With r2SCAN+SOC, we obtain for B2MnO6Sr2 (space group No. 166) a magnetic anisotropy constant of 0.020 MJ/m³.
Calculations on Fe2Ni5Pt4 (space group No. 12) with r2SCAN+SOC yield a magnetic anisotropy constant of 2.15 MJ/m³, a magnetic anisotropy energy of 0.27 meV per magnetic atom, a magnetic anisotropy field of 5.6 T, a magnetic hardness parameter of 1.70, a bound on the energy product of 186 kJ/m³ and a spin magnetisation of 0.97 T.
Calculations on V3Cr2Pd (space group P4/mmm) with r2SCAN+SOC yield a magnetic anisotropy constant of -0.52 MJ/m³, a magnetic anisotropy energy of -0.052 meV per magnetic atom and a spin magnetisation of 0.16 T.
Calculations on NbFeB (space group Pnma) with r2SCAN+SOC yield a magnetic anisotropy constant of 0.72 MJ/m³, a magnetic anisotropy energy of 0.15 meV per magnetic atom, a magnetic anisotropy field of 2.7 T, a magnetic hardness parameter of 1.43, a bound on the energy product of 89 kJ/m³ and a spin magnetisation of 0.67 T.
Calculations on CuMn3Pd4 (space group No. 69) with r2SCAN+SOC yield a magnetic anisotropy constant of 0.30 MJ/m³ and a magnetic anisotropy energy of 0.073 meV per magnetic atom.
With r2SCAN+SOC, we obtain for IrNi3Rh (space group No. 2) a magnetic anisotropy constant of 8.96 MJ/m³, a magnetic anisotropy energy of 0.68 meV per magnetic atom, a magnetic anisotropy field of 32 T, a magnetic hardness parameter of 4.79, a bound on the energy product of 98 kJ/m³ and a spin magnetisation of 0.70 T.
Calculations on Ca2FePt4Ge3 (space group P-4m2) with r2SCAN+SOC yield a magnetic anisotropy constant of -3.18 MJ/m³, a magnetic anisotropy energy of -3.6 meV per magnetic atom and a spin magnetisation of 0.18 T.
With r2SCAN+SOC, we obtain for SV2 (space group No. 129) a magnetic anisotropy constant of -0.11 MJ/m³.